Simulation summary

- NaTlFe2I8 [C2/m]: r2SCAN+U+rVV10 hull distance 89 meV atom⁻¹, crystal density 4.50 g/cm³, spin-orbit-corrected formation energy per atom -0.477 eV per atom
- hexagonal barium zirconium silicate (BaZrSi3O9) [P-6c2, No. 188]: r2SCAN hull distance 0.0 meV atom⁻¹, cohesion energy 6.67 eV per atom, crystal density 3.78 g/cm³ [experimental value: density 3.85 g/cm³ (benitoite structure, X-ray density, X-ray powder diffraction)]
- triclinic AgF6Ti [P-1, No. 2]: r2SCAN hull distance 0.0 meV atom⁻¹, cohesion energy 4.37 eV per atom, crystal density 4.04 g/cm³
- BaInNpO6 [P-31c]: r2SCAN hull distance 156 meV atom⁻¹, cohesion energy 5.42 eV per atom, crystal density 6.29 g/cm³, spin-orbit-corrected formation energy per atom -2.596 eV per atom
- monoclinic MnO6Sr2W [P2_1/c, No. 14]: r2SCAN+U hull distance 0.0 meV atom⁻¹, crystal density 6.53 g/cm³ [experimental value: MnO6Sr2W (cubic, (NH4)3FeF6 type, Fm-3m): density 6.59 g/cm³ (calculated from lattice constant)]
- rhombohedral Nd6O12W [R-3, No. 148]: r2SCAN (remark: 4f levels left out) hull distance 0.0 meV atom⁻¹, crystal density 7.14 g/cm³, spin-orbit-corrected formation energy per atom -3.427 eV per atom [experimental value: Nd6O12W (phase not stated): formation enthalpy -6466 kJ/mol]
- triclinic BaGa2Se6Si [P1, No. 1]: r2SCAN+rVV10 hull distance 0.0 meV atom⁻¹, cohesion energy 3.99 eV per atom, crystal density 4.94 g/cm³ [experimental value: BaGa2Se6Si (trigonal, R3): density 4.984 g/cm³ (X-ray density)]
- tetragonal F8KPaRb2 [I-4m2, No. 119]: r2SCAN hull distance 3 meV atom⁻¹, cohesion energy 4.96 eV per atom, crystal density 4.39 g/cm³, spin-orbit-corrected formation energy per atom -3.657 eV per atom
- rhombohedral Ca3GeI8 [R-3m, No. 166]: r2SCAN+rVV10 hull distance 6 meV atom⁻¹, cohesion energy 3.32 eV per atom, crystal density 4.25 g/cm³, spin-orbit-corrected formation energy per atom -1.440 eV per atom
- 4H-ZnS [P63mc]: r2SCAN hull distance 0.0 meV atom⁻¹, cohesion energy 3.19 eV per atom, crystal density 4.13 g/cm³ [experimental value: ZnS (phase not stated): cohesive energy 147 kcal/mol (four-coordinate structure), density 4 g/cm³ (powder, typical pigment grade)]
- monoclinic H2NaO8P2Sc [Cc, No. 9]: r2SCAN hull distance 0.0 meV atom⁻¹, cohesion energy 5.26 eV per atom, crystal density 2.66 g/cm³
- RbAg2SbSe4 [I-42m]: r2SCAN+rVV10 hull distance 34 meV atom⁻¹, cohesion energy 3.03 eV per atom, crystal density 5.36 g/cm³, spin-orbit-corrected formation energy per atom -0.428 eV per atom
- orthorhombic Ce2RbSe6 [Immm, No. 71]: r2SCAN+rVV10 hull distance 0.0 meV atom⁻¹, cohesion energy 4.44 eV per atom, crystal density 5.25 g/cm³
- rhombohedral AcS2Tl [R-3m, No. 166]: r2SCAN+rVV10 hull distance 44 meV atom⁻¹, cohesion energy 4.81 eV per atom, crystal density 6.68 g/cm³, spin-orbit-corrected formation energy per atom -1.680 eV per atom
- monoclinic Cl6SbTl [C2/c, No. 15]: r2SCAN+rVV10 hull distance 0.0 meV atom⁻¹, cohesion energy 2.69 eV per atom, crystal density 4.22 g/cm³, spin-orbit-corrected formation energy per atom -1.037 eV per atom
- orthorhombic Cu2Te4TiTl2 [C222, No. 21]: r2SCAN+rVV10 hull distance 0.0 meV atom⁻¹, cohesion energy 3.55 eV per atom, crystal density 7.18 g/cm³, spin-orbit-corrected formation energy per atom -0.412 eV per atom
- monoclinic CaCl12Mn5 [C2/m, No. 12]: r2SCAN+U+rVV10 hull distance 12 meV atom⁻¹, crystal density 2.90 g/cm³
- Ba2AgN [R3m]: r2SCAN+rVV10 hull distance 82 meV atom⁻¹, cohesion energy 3.54 eV per atom, crystal density 5.83 g/cm³
- tetragonal AlFrH4 [I4_1/amd, No. 141]: r2SCAN hull distance 0.0 meV atom⁻¹, crystal density 3.50 g/cm³, spin-orbit-corrected formation energy per atom -0.271 eV per atom
- orthorhombic F7KRb5 [Cmcm, No. 63]: r2SCAN hull distance 44 meV atom⁻¹, cohesion energy 3.47 eV per atom, crystal density 3.47 g/cm³
- rhombohedral Ba3IrKO6 [R-3c, No. 167]: r2SCAN hull distance 0.0 meV atom⁻¹, cohesion energy 5.03 eV per atom, crystal density 6.59 g/cm³, spin-orbit-corrected formation energy per atom -2.211 eV per atom
- monoclinic Co19Cu5O32 [Cm, No. 8]: r2SCAN+U hull distance 5 meV atom⁻¹, crystal density 6.20 g/cm³
- monoclinic calcium gluconate (C12H22CaO14) [C2, No. 5]: r2SCAN+rVV10 hull distance 182 meV atom⁻¹, cohesion energy 4.59 eV per atom, crystal density 1.81 g/cm³
- monoclinic BiLi2S4Y [P2/m, No. 10]: r2SCAN hull distance 3 meV atom⁻¹, cohesion energy 4.15 eV per atom, crystal density 4.34 g/cm³, spin-orbit-corrected formation energy per atom -1.436 eV per atom
- orthorhombic CrInSe3 [Cmc2_1, No. 36]: r2SCAN+rVV10 hull distance 33 meV atom⁻¹, cohesion energy 3.62 eV per atom, crystal density 5.65 g/cm³
- monoclinic AuInS2 [P2/c, No. 13]: r2SCAN hull distance 30 meV atom⁻¹, cohesion energy 3.44 eV per atom, crystal density 6.90 g/cm³, spin-orbit-corrected formation energy per atom -0.492 eV per atom
- monoclinic Ca5MnS6 [C2/m, No. 12]: r2SCAN hull distance 38 meV atom⁻¹, cohesion energy 4.81 eV per atom, crystal density 2.80 g/cm³
- monoclinic InNa2SbSe4 [P2/m, No. 10]: r2SCAN+rVV10 hull distance 21 meV atom⁻¹, cohesion energy 3.18 eV per atom, crystal density 5.06 g/cm³, spin-orbit-corrected formation energy per atom -0.857 eV per atom
- orthorhombic vanadium dioxide (VO2) [Pca2_1, No. 29]: r2SCAN+U hull distance 0.0 meV atom⁻¹, crystal density 4.69 g/cm³ [experimental value: VO2 (monoclinic, P21/c): density 4.65 g/cm³ (X-ray density)]
- Rb2PbUSe4 [P2/m]: r2SCAN+rVV10 hull distance 0.0 meV atom⁻¹, cohesion energy 4.07 eV per atom, crystal density 6.01 g/cm³, spin-orbit-corrected formation energy per atom -1.337 eV per atom
- rhombohedral Br8K5Na3 [R-3m, No. 166]: r2SCAN+rVV10 hull distance 18 meV atom⁻¹, cohesion energy 3.14 eV per atom, crystal density 2.99 g/cm³
- triclinic AlCl4Hg [P-1, No. 2]: r2SCAN+rVV10 hull distance 2 meV atom⁻¹, cohesion energy 3.10 eV per atom, crystal density 3.87 g/cm³, spin-orbit-corrected formation energy per atom -1.476 eV per atom